Computed values

wurtzite ZnO (P63mc), Na on Zn's site next to a vacancy of Zn by PBE0 -> trap level E_t − E_v (−2/−3) 2.21 eV
wurtzite AlSb (#186), aluminum antisite on the antimony site (Al_Sb) by HSE06 -> trap level E_t − E_v (−1/−2) 0.83 eV, trap depth E_c − E_t (−1/−2) 0.81 eV
glassy Ta2O5, magnesium on the tantalum site (Mg_Ta), averaged over sites by HSE06 (remark: this method failed its lab check; a learned potential made the glass) -> trap level E_t − E_v (−1/−2) 2.46 eV, trap depth E_c − E_t (−1/−2) 2.42 eV, trap level E_t − E_v (−2/−3) 1.60 eV, trap depth E_c − E_t (−2/−3) 3.28 eV, trap level E_t − E_v (−1/−3) 2.03 eV, trap depth E_c − E_t (−1/−3) 2.85 eV
SrCu2GeSe4 (#40), nitrogen on the selenium site (N_Se), Wyckoff 4b, (x, y, z) = (0.25, 0.05, 0.25) by HSE06 (remark: further charges may be stable) -> trap level E_t − E_v (0/−1) 0.31 eV, trap depth E_c − E_t (0/−1) 1.39 eV
bixbyite In2O3, beryllium on the indium site (Be_In), 24d: 0.28, 0, 0.25 by DD-RSH-CAM -> trap level E_t − E_v (+3/+2) 1.55 eV, trap depth E_c − E_t (+3/+2) 2.14 eV, trap level E_t − E_v (+2/+1) 1.84 eV, trap depth E_c − E_t (+2/+1) 1.85 eV, trap level E_t − E_v (+1/−1) 2.38 eV, trap depth E_c − E_t (+1/−1) 1.32 eV
Si, bismuth–hydrogen complex (Bi_Si–H_i) by HSE06 (remark: at or just beyond a band edge in HSE06) -> trap level E_t − E_v (+2/0) -0.07 eV, trap depth E_c − E_t (+2/0) 1.21 eV
glassy Y2O3, beryllium on the yttrium site (Be_Y), averaged over sites by r2SCAN (remark: the same calculation in HSE06 failed its lab check; a learned potential made the glass) -> trap level E_t − E_v (0/−1) 0.33 eV
spurrite (Ca5Si2O8(CO3)), native calcium interstitial (Ca_i) by HSE06 (remark: further charges may be stable) -> trap level E_t − E_v (+2/+1) 4.17 eV, trap depth E_c − E_t (+2/+1) 2.22 eV, trap level E_t − E_v (+1/0) 4.21 eV, trap depth E_c − E_t (+1/0) 2.19 eV
stannite Cu2HgSiTe4 (I-42m), Al on Si's site by r2SCAN+rVV10 with HSE06 band edges -> trap level E_t − E_v (0/−1) 0.02 eV, trap depth E_c − E_t (0/−1) 0.82 eV
LiBeP (#129), vanadium on the lithium site by HSE06 -> trap level E_t − E_v (+1/0) 1.08 eV, trap depth E_c − E_t (+1/0) 0.68 eV
Sr2Sc2(B2O5)(BO3)2 (P-1), interstitial H by HSE06 -> trap level E_t − E_v (+1/−1) 3.81 eV, trap depth E_c − E_t (+1/−1) 2.66 eV
chalcopyrite-ordered In0.5Ga0.5As, nickel on the gallium site (Ni_Ga) by r2SCAN+rVV10 with HSE06 band edges -> trap level E_t − E_v (0/−1) 0.43 eV, trap depth E_c − E_t (0/−1) 0.43 eV
chalcopyrite AgAlSe2 (I-42d), As on Se's site by HSE06 -> trap level E_t − E_v (+1/0) 0.01 eV, trap depth E_c − E_t (+1/0) 2.30 eV, trap level E_t − E_v (0/−1) 1.12 eV, trap depth E_c − E_t (0/−1) 1.19 eV
Al2Se3 (#9), vacant aluminum site (Va_Al), crystallographic site 4a located at 0, 0.08, 0 by r2SCAN+rVV10 with HSE06 band edges (remark: further charges may be stable) -> trap level E_t − E_v (−1/−2) 1.81 eV, trap depth E_c − E_t (−1/−2) 1.16 eV, trap level E_t − E_v (−2/−3) 2.24 eV, trap depth E_c − E_t (−2/−3) 0.73 eV
alpha-GeSe (Pnma), Nd on Ge's site by r2SCAN+rVV10 with HSE06 band edges (remark: further charges may be stable; 4f levels left out) -> trap level E_t − E_v (+1/0) 1.35 eV, trap depth E_c − E_t (+1/0) 0.01 eV
BaAuSF (#67), vacant gold site (Va_Au) by r2SCAN with HSE06 band edges -> trap level E_t − E_v (0/−1) 0.05 eV, trap depth E_c − E_t (0/−1) 2.31 eV